Calculated properties

Calculations on R-Nb2O5 (+2.4% strain applied along the [001] axis) with vdW-DF3-opt1 (remark: doubtful) yield a hole mass (harmonic mean over directions) of 1.964 m_e.
With r2SCAN, we obtain for MgPdIn (I4mm, No. 107) an electrons per atom (filled shells, Pd 4d) of 9.5, a band centre from the Fermi level (filled shells, Pd 4d) of -3.17 eV, an electrons per atom (filled shells, In 5s) of 1.3, a band centre from the Fermi level (filled shells, In 5s) of -5.81 eV, an electrons per atom (filled shells, In 5p) of 2.6 and a band centre from the Fermi level (filled shells, In 5p) of -3.09 eV.
Calculations on the (11-1) surface of Cd5ZnO6 (C2/m, No. 12) with r2SCAN yield a surface energy of 1.06 J/m2.
With r2SCAN, we obtain for LiAg2AsS4 (I-42m, No. 121) an energy above hull of 16 meV/atom, a cohesive energy of 3.15 eV/atom and a density of 3.97 g/cm³.
With r2SCAN, we obtain for Sr4Bi2O9 (P21/c) an elastic constant (C11) of 183 GPa, an elastic constant (C12) of 67.8 GPa, an elastic constant (C13) of 58.9 GPa, an elastic constant (C22) of 172 GPa, an elastic constant (C23) of 89.3 GPa and an elastic constant (C33) of 162 GPa.
With r²SCAN+rVV10 with HSE06 band edges, we obtain for AlGaAs2(100) [P-4m2] [zincblende (110)] covered by Si3N4(10-10) [P63/m] a valence offset (film less substrate) of -1.04 eV and a conduction offset (film less substrate) of 3.00 eV.
With r²SCAN+U, we obtain for the (001) surface of BaCoP2O7 (P-1) (ending in BaO over PO2) an outer atoms move out from slab middle (O) of 0.14 Å and an outer atoms move out from slab middle (Ba) of -0.49 Å.
Calculations on MoSi2-type Zr2Pd with r2SCAN yield a percent change of axes for 1 percent of volume (a) of 0.27 and a percent change of axes for 1 percent of volume (c) of 0.47.
With r2SCAN, we obtain for a neutral missing Nb atom (site 1 of 2) in NbC (P63/mmc, No. 194) (48 atoms/cell) a mean outward shift of the defect site's first shell of neighbours of 0.036 Å and a largest shift of a host atom of 0.081 Å.
Calculations on SrSnSeS (Pmm2) with r²SCAN+rVV10 yield an electron mass (along c) of 0.16 m_e, an electron mass (along a) of 0.37 m_e and an electron mass (along b) of 0.62 m_e.
With HSE06, we obtain for InAl3P4 (Cm, No. 8) a computed band gap of 2.16 eV.
Calculations on Sc6PSe3S2 (C2/m, No. 12) with r2SCAN yield a shear modulus of 56.2 GPa, a Young's modulus of 140 GPa, a Poisson ratio of 0.25, a density of 4.32 g/cm³, a hydrostatic bulk modulus of 92.6 GPa and a universal anisotropy index of 0.74.
Calculations on Li2MnUTe4 (P2/m) with r²SCAN+rVV10 yield a sizes of spin moments (with spin-orbit coupling, Mn) of 4.48 μB, a sizes of spin moments (with spin-orbit coupling, U) of 2.12 μB and a net spin moment (with spin-orbit coupling) of 6.93 μB per formula unit.
With r²SCAN+U, we obtain for CeMn(AsO4)2 (I-4m2) a volume of 12.9 Å³/atom.
With r²SCAN+rVV10, we obtain for amorphous 67HfO2-27TiO2-6ZnO (mol%) (remark: a learned potential made the glass) a mean Born charge (Hf) of 5.12 e, a mean Born charge (O) of -2.50 e, a mean Born charge (Ti) of 4.78 e and a mean Born charge (Zn) of 2.32 e.
With r2SCAN, we obtain for La4NiPt3 (Pmm2, No. 25) a plasma frequency of 4.80 eV, a rms Fermi velocity of 5.42 ×10⁵ m/s, a resistivity times mean free path of 12.1 ×10⁻¹⁶ Ω m², a lowest plasma frequency of 3.76 eV, a highest plasma frequency of 5.64 eV and a resistivity times mean free path along best axis of 8.89 ×10⁻¹⁶ Ω m².
Calculations on Mg2InWO6 (P1, No. 1) with r²SCAN+U and HSE06 (remark: signs depend on the cell's orientation) yield a piezoelectric stress coefficient (e11) of 0.13 C/m², a piezoelectric stress coefficient (e12) of 0.47 C/m², a piezoelectric stress coefficient (e13) of 0.18 C/m², a piezoelectric stress coefficient (e14) of -0.03 C/m², a piezoelectric stress coefficient (e15) of 0.48 C/m² and a piezoelectric stress coefficient (e16) of -0.38 C/m².
With r²SCAN+rVV10, we obtain for Tl3ThSb3Se8 (R-3m, No. 166) an electrons per atom (filled shells, Tl 6s) of 1.9, a band centre from the valence band top (filled shells, Tl 6s) of -4.95 eV, an electrons per atom (filled shells, Tl 6p) of 1.0, an electrons per atom (filled shells, Th 6d) of 2.3, an electrons per atom (filled shells, Th 5f) of 0.6 and a band centre from the valence band top (filled shells, Th 5f) of -1.69 eV.
Calculations on amorphous 65.6SnO2-19.8ZnO-10.4SiO2-4.2Ga2O3 (mol%) with r²SCAN with HSE06's shift (remark: a learned potential made the glass) yield a computed Tauc gap of 2.460 eV and a refractive index at 633 nm of 2.003.
With r²SCAN+rVV10, we obtain for As(0001) [R-3m] grown on Ta2O5(110) [C2/c] a shortest distance across of 2.78 Å and an interface dipole of -0.71 eV.
With r2SCAN, we obtain for Y2Zn17 (R-3m, No. 166) a field gradient Vzz (Y) of -0.29 ×10²¹ V/m² and a field gradient's asymmetry (Y) of 0.00.
Calculations on Ga2AlNP2 (Imm2, No. 44) with PET-OMat-S (machine-learned potential) yield a shear modulus (Hill average) of 60.55 GPa, a Young's modulus (Hill average) of 150.4 GPa, a Poisson's ratio (Hill average) of 0.242, a Vickers hardness (empirical estimate) of 9.144 GPa, a longitudinal speed of sound in a polycrystal of 6.741 km/s and a transverse speed of sound in a polycrystal of 3.931 km/s.
Calculations on Ca2CrTaO6 (P21/c) (at 300 K) with r²SCAN+U yield a lattice thermal conductivity within one 100 nm grain (a) of 4.5 W/(m K), a lattice thermal conductivity within one 100 nm grain (b) of 4.3 W/(m K) and a lattice thermal conductivity within one 100 nm grain (c) of 4.5 W/(m K).
With r2SCAN, we obtain for the (11-20) surface of Y6TeO12 (R-3, No. 148) (Y-terminated, with O beneath) an outer atoms move out from slab middle (Y) of -0.25 Å.